tetragonal ordered Cd0.8Zn0.2S (space group I-4m2)
functional: r2SCAN+rVV10
cell volume: 475.8 Å³
number of atoms in the cell: 20
volume per atom: 23.79 Å³

hexagonal VMoN2 (space group P63/mmc)
functional: DFT-LDA
cell volume: 71.93 Å³
number of atoms in the cell: 8
volume per atom: 8.991 Å³

α-CTa2 (space group P-3m1)
functional: SevenNet-0 (machine-learned potential)
cell volume: 42.08 Å³
number of formula units Z: 1

orthorhombic TaW2MoP4 (space group Pmm2)
functional: GGA-PBEsol
cell volume (Z = 1): 116.0 Å³

AuCu (space group P-6m2)
functional: PET-OMAD-S (machine-learned potential)
cell volume: 29.04 Å³
number of atoms in the cell: 2

monoclinic Cu2Ni2VW3O16 (space group P2)
functional: r²SCAN
cell volume (Z = 1): 247.4 Å³
volume per atom: 10.31 Å³

Co2MnGe (space group Fm-3m)
functional: r²SCAN
cell volume (Z = 4): 183.7 Å³
volume per atom: 11.48 Å³

tetragonal MgIr8 (space group I4/mmm)
functional: MACE-MPA-0 (machine-learned potential)
cell volume (Z = 2): 260.8 Å³

tetragonal LuBiO4 (space group I-4m2)
functional: r2SCAN+rVV10
cell volume (12 atoms): 187.7 Å³

chalcopyrite magnesium silicon arsenide
functional: HSE
cell volume (Z = 4): 374.4 Å³

hexagonal Ga2SeS (space group P63mc)
functional: r2SCAN+rVV10
cell volume: 184.5 Å³
number of formula units Z: 2

monoclinic LaSc3Se6 (space group P21/m)
functional: r²SCAN
cell volume: 485.2 Å³
number of formula units Z: 2

orthorhombic WAlSe4 (space group Cmmm)
functional: r²SCAN
cell volume: 269.5 Å³
number of atoms in the cell: 12

tetragonal Nb2WCr (space group P4/mmm)
functional: r²SCAN
cell volume (4 atoms): 63.80 Å³

cubic ordered Cs0.5K0.5MgF3 (space group Fm-3m)
functional: vdW-DF-C09
cell volume: 556.7 Å³
number of atoms in the cell: 40

tetragonal ThIr2Zn2 (space group P4/mmm)
functional: r²SCAN
cell volume (Z = 1): 92.25 Å³